Simulation summary

## orthorhombic PdGaSn (space group Pnma, no. 62)
DFT (r2SCAN) results
field gradient Vzz (Pd): 2.22 ×10²¹ V/m²
field gradient's asymmetry (Pd): 0.72
quadrupole coupling size (Pd): 35.5 MHz
highest NQR line (Pd): 9.84 MHz
field gradient Vzz (Ga): 8.50 ×10²¹ V/m²
field gradient's asymmetry (Ga): 0.69

## MnCo3P4 (space group Pm)
DFT (r2SCAN) results
field gradient Vzz (Mn): -3.08 ×10²¹ V/m²
field gradient's asymmetry (Mn): 0.68
quadrupole coupling size (Mn): 24.6 MHz
highest NQR line (Mn): 6.86 MHz

## LiEuH3 (space group Pm-3m)
DFT (r2SCAN) results
field gradient Vzz (Li): 0.00 ×10²¹ V/m²
field gradient Vzz (Eu): 0.00 ×10²¹ V/m²
field gradient Vzz (H): 0.21 ×10²¹ V/m²
field gradient's asymmetry (H): 0.00
quadrupole coupling size (H): 0.014 MHz
highest NQR line (H): 0.011 MHz

## orthorhombic Sr2MnS3 (space group Pnma, no. 62)
DFT (r2SCAN) results
field gradient Vzz (Mn): -0.66 ×10²¹ V/m²
field gradient's asymmetry (Mn): 0.91
quadrupole coupling size (Mn): 5.29 MHz
highest NQR line (Mn): 1.42 MHz